## Zn3Ag2La (space group Cmcm)
DFT (r2SCAN) results
hyperbolic bandwidth: 0.00 eV
mean interband ε″ (800–2500 nm): 42

## CoFe5 (space group P-3m1)
DFT (r2SCAN) results
bare intraband plasma frequency ħω_p: 6.08 eV
lowest bulk plasmon energy: 7.04 eV
−Re(ε)/Im(ε) at a wavelength of 633 nm: 0.13
solar-weighted absorptance of an optically thick sample: 38 %
visible light transmission (VLT) through a 10 nm film: 24 %
hyperbolic bandwidth: 0.00 eV

## AlCuP2S6 (space group R3)
r²SCAN+rVV10 results
distance to the convex hull: 3 meV atom⁻¹
cohesive energy: 3.89 eV/atom
ρ: 2.90 g/cc

## Cs3SbS3 (100) (space group P213), S-terminated, with 2 Cs beneath, from the bulk band edges
r²SCAN+rVV10 results
VBM depth below vacuum: 3.88 eV

## Zn2GeO4 (space group Cmc21)
MS1 results
formation energy from the elements: -1.45 eV/atom

## Si2Ge3C (space group Imm2), +1.5% shear strain between [010] and [100]
MACE-MPA-0 (machine-learned potential) results
softest optical mode frequency at q = 0 (negative if unstable): 100.7 1/cm

## Ni4CaO8 (space group R-3m)
r²SCAN+U and HSE06 results
strongest infrared line wavenumber: 537 1/cm
absolute infrared intensity of the most intense band: 3158 km/mol
total IR intensity: 7400 km/mol
ωLO,max: 677 1/cm

## cubic diamond (carbon), +3% biaxial strain in the (110) plane
DFT-PBEsol results
energy difference ΔE with respect to the unstrained lattice: 36.69 meV atom⁻¹
mean in-plane stress σ∥ (positive = tensile): 33.22 GPa

## Ti3LaO7 (space group P21/m)
r²SCAN+U results
relative change in magnetic moment per unit volumetric strain, (dM/M)/(dV/V): 1.97
K: 144 GPa

## Al5Au13 (space group C2/m)
DFT (r2SCAN) results
calculated VBM–CBM gap: 0.00 eV

## TiI2Cl (space group Amm2)
r²SCAN+U+rVV10 shifted to the HSE06 gap results
refractive index at 589 nm for light polarized along a: 2.53
refractive index along the b axis at 589 nm: 2.26
refractive index nc at 589 nm: 2.38

## Sc2NiB4O10 (space group P21/c)
r²SCAN+U results
total magnetic moment per atom: 0.12 μB/atom